DFT results

ThVO4F (space group C2/m) by DFT (r2SCAN) -> mean electron mass 2.20 electron masses
sodium thallium cadmium chloride NaTlCd2Cl6 (space group C2/c) by r2SCAN+rVV10 -> energy above hull 94 meV/atom, cohesive energy 2.86 eV/atom, density 3.87 g/cm³, formation energy with spin-orbit coupling -1.435 eV/atom
Ba3Nb2O2(PO4)4 (space group P-1) by DFT (r2SCAN) -> mean Bader charge (Ba) 1.71 e, mean Bader charge (Nb) 2.90 e, mean Bader charge (P) 3.88 e, mean Bader charge (O) -1.47 e
mercury gallium fluoride HgGaF4 (space group P-1) by r2SCAN+D3(BJ) -> volume 14.1 Å³ per atom
scandium rhodium silicide ScRhSi2 (space group Pnma) by HSE06 + spin-orbit coupling -> undoped carriers of each sign (300 K) 6.9e+20 per cm³, undoped carriers of each sign (600 K) 7.2e+20 per cm³, undoped carriers of each sign (900 K) 7.9e+20 per cm³
lithium tin sulfide Li4SnS4 (space group Pnma) by DFT (r2SCAN) -> energy above hull 0.0 meV/atom, cohesive energy 3.59 eV/atom, density 2.56 g/cm³, formation energy with spin-orbit coupling -1.208 eV/atom [lab value: density 2.6 g/cm³ (orthorhombic, 100 K, X-ray density)]
manganese chromium telluride Mn4CrTe8 (space group C2/m) by r2SCAN+rVV10 -> site moments (Cr) 3.34 μB
Zn3Cr4(PO4)6 (space group P-1) by r2SCAN+U -> calculated least direct gap 2.85 eV
WMo2Se2S4 (space group P-6m2) by r2SCAN+rVV10 -> calculated least direct gap slope with log volume -1.84 eV, hydrostatic bulk modulus 35.7 GPa
ScAl2Ge2 (space group P-3m1) by DFT (r2SCAN) -> absorption of a small sphere in water (400 to 700 nm) 12 μm²/μm³, absorption of a small sphere in water (700 to 1350 nm) 5.9 μm²/μm³
ZrSSe/HfSe2 heterobilayer by r2SCAN+rVV10 -> binding energy 13.8 meV/Å², spacing 3.43 Å, interface dipole 0.0315 eV
Mg3TeSe2 (space group Immm) by WC -> energy of formation -1.16 eV per atom
Rb2Zr3OF12 (space group R-3m) by r2SCAN shifted to the HSE06 gap -> refractive index at long wavelengths 1.58, electronic permittivity 2.49, refractive index at 589 nm 1.59, birefringence at long wavelengths 0.008, birefringence at 589 nm 0.007, Abbe number 71
Ag2Ga2SSe3 (space group C2), (001)-plane biaxial strain: -0.8% by DFT (r2SCAN) -> volume 23.8 Å³ per atom
ordered Sr0.5Ca0.5S (space group R-3m) by DFT (r2SCAN) -> elastic constant C13 35.72 GPa, elastic constant C33 98.91 GPa, elastic constant C44 45.64 GPa, Poisson's ratio (Hill average) 0.223, longitudinal speed of sound in a polycrystal 5.860 km/s, transverse speed of sound in a polycrystal 3.498 km/s
gamma-Sn3N4 by r2SCAN+rVV10 -> electrons' distance to the next band at their edge 1.31 eV, holes' least distance to the next band, among the states near their edge 0.00 eV, hole mass in the lightest direction 2.30 mₑ, hole mass in the heaviest direction 2.30 mₑ, distance from the holes' edge to the other spin's 0.00 eV, holes' distance to the next band at their edge 0.00 eV
In0.65Ge0.22Zn0.13O1.545 glass by r2SCAN+rVV10 (remark: a learned potential made the glass) -> harmonic heat capacity (500 K) 0.461 J/(g K), harmonic heat capacity (600 K) 0.476 J/(g K)
GaBiTa2O8 (space group Cm) by TASK -> hole mass (harmonic mean over directions) 1.397 m_e
C14H17N3O3 (space group P-1) by r2SCAN+rVV10 -> energy above hull 279 meV/atom, cohesive energy 4.73 eV/atom, density 1.50 g/cm³
eta carbide (Fe2C) by optB88-vdW -> largest atomic moment 1.54 μB, magnetisation 1.30 T, size of the spin polarisation at Fermi level 54 %, lead of parallel spins over the best other order 83 meV per magnetic atom [lab value: Fe2C (χ, C2/c): saturation moment per atom 1.17 μB]
La3Si2 (space group Immm) by DFT (r2SCAN) -> states at the Fermi level 0.72 per eV per atom
Hg(OH)F (space group P2_12_12_1) by DFT (r2SCAN) -> bulk over shear modulus 3.41, longitudinal sound speed 2.86 km/s, transverse sound speed 1.31 km/s, mean sound speed 1.48 km/s, Debye temperature 188 K, minimum lattice thermal conductivity 0.56 W/(m K)
strontium palladium oxide Sr3Pd2O5 (space group Immm) by DFT (r2SCAN) -> energy of formation -2.10 eV per atom
strontium manganese tungsten oxide Sr3Mn2WO9 (space group P-3m1) by r2SCAN+U -> permittivity at 633 nm (ε1) 3.7, permittivity at 633 nm (ε2) 5.0
beryllium zinc telluride BeZn2Te3, thin (100)-oriented layer, t_film ≈ 8 Å, surface ∥ parent {110}_cubic, outermost Te → O by PBEsol+D3 -> electron affinity 5.08 eV
CaLa2Sn9 (space group P4/mmm) by DFT (r2SCAN) -> mean interband ε2 from 800 to 2500 nm 58
niobium selenide NbSe4 (space group P4/mcc) by DFT (r2SCAN) -> net moment 0.00 μB per atom
Na3Co(NO2)6 (space group R-3) by r2SCAN+U -> energy of formation -0.80 eV per atom [lab value: Na3Co(NO2)6 (phase not stated): formation enthalpy -1423 kJ/mol (298 K)]
thallium mercury uranium fluoride TlHg2UF6 (space group Fm-3m) by hybrid DFT (HSE06) -> calculated least direct gap 2.83 eV
barium aluminum phosphide BaAl2P2 (space group P2_1/m) by r2SCAN shifted to the HSE06 gap -> refractive index at long wavelengths 3.14, electronic permittivity 9.84, refractive index at 589 nm 3.82, birefringence at long wavelengths 0.129, birefringence at 589 nm 0.657, onset of direct absorption at 1 per μm 1.10 eV
Ba3ScP3 (space group Pnma) by r2SCAN+rVV10 -> bulk over shear modulus 1.93, longitudinal sound speed 3.93 km/s, transverse sound speed 2.18 km/s, mean sound speed 2.43 km/s, Debye temperature 229 K, minimum lattice thermal conductivity 0.46 W/(m K)
C15H20Cl2N2Ru (space group P-1) by r2SCAN+rVV10 -> volume 9.2 Å³ per atom